{"compound": "NpAcPO2", "space_group": "Cmcm, orthorhombic", "method": "DFT (r2SCAN)", "⟨V_Bader⟩(Ac) [Å^3]": 22.3, "⟨V_Bader⟩(Np) [Å^3]": 18.4, "⟨V_Bader⟩(P) [Å^3]": 28.1, "⟨V_Bader⟩(O) [Å^3]": 13.9}
{"compound": "In2Se", "space_group": "I41/amd, tetragonal", "method": "r2SCAN+rVV10", "⟨V_Bader⟩(In) [Å^3]": 23.3, "⟨V_Bader⟩(Se) [Å^3]": 27.4}
{"compound": "CrAsTe", "space_group": "P213, cubic", "method": "DFT (r2SCAN)", "⟨V_Bader⟩(Cr) [Å^3]": 12.2, "⟨V_Bader⟩(As) [Å^3]": 24.0, "⟨V_Bader⟩(Te) [Å^3]": 29.1}
{"compound": "ZnMg2", "space_group": "I4/mcm, tetragonal", "method": "DFT (r2SCAN)", "⟨V_Bader⟩(Mg) [Å^3]": 11.2, "⟨V_Bader⟩(Zn) [Å^3]": 35.9}
{"compound": "V4CAs2N", "space_group": "P-3m1, trigonal", "method": "DFT (r2SCAN)", "⟨V_Bader⟩(V) [Å^3]": 8.8, "⟨V_Bader⟩(C) [Å^3]": 11.3, "⟨V_Bader⟩(As) [Å^3]": 19.0, "⟨V_Bader⟩(N) [Å^3]": 10.4}
{"compound": "Au6Mn", "space_group": "P4/mmm, tetragonal", "method": "DFT (r2SCAN)", "⟨V_Bader⟩(Mn) [Å^3]": 10.9, "⟨V_Bader⟩(Au) [Å^3]": 19.9}
{"compound": "SrCa5", "space_group": "Pmmn", "method": "DFT (r2SCAN)", "⟨V_Bader⟩(Sr) [Å^3]": 33.0, "⟨V_Bader⟩(Ca) [Å^3]": 47.4}
{"compound": "Li2CaNiF6", "space_group": "R3", "method": "r2SCAN+U", "⟨V_Bader⟩(Li) [Å^3]": 3.0, "⟨V_Bader⟩(Ca) [Å^3]": 11.6, "⟨V_Bader⟩(Ni) [Å^3]": 9.0, "⟨V_Bader⟩(F) [Å^3]": 14.1}
{"compound": "CrLi2Cl4", "space_group": "C2/c, monoclinic", "method": "r2SCAN+U", "⟨V_Bader⟩(Li) [Å^3]": 3.7, "⟨V_Bader⟩(Cr) [Å^3]": 11.8, "⟨V_Bader⟩(Cl) [Å^3]": 31.0}
{"compound": "C17H14Cl2O3", "space_group": "P-1, triclinic", "method": "r2SCAN+rVV10", "⟨V_Bader⟩(C) [Å^3]": 9.6, "⟨V_Bader⟩(H) [Å^3]": 6.0, "⟨V_Bader⟩(O) [Å^3]": 15.4, "⟨V_Bader⟩(Cl) [Å^3]": 30.0}
{"compound": "Ba2PCl", "space_group": "R-3m, rhombohedral", "method": "r2SCAN+rVV10", "⟨V_Bader⟩(Ba) [Å^3]": 29.8, "⟨V_Bader⟩(P) [Å^3]": 43.0, "⟨V_Bader⟩(Cl) [Å^3]": 36.6}
{"compound": "La8Ru2Rh3", "space_group": "C2/m", "method": "DFT (r2SCAN)", "⟨V_Bader⟩(La) [Å^3]": 29.5, "⟨V_Bader⟩(Ru) [Å^3]": 32.2, "⟨V_Bader⟩(Rh) [Å^3]": 30.1}